First-principles data

According to Boltzmann equation in the hybrid HSE06, Rb3CuO2 (P2_1/c) has a mean width of the phonons, as a share of their frequency, at 300 K by the Boltzmann equation in HSE06 of 8.60 %.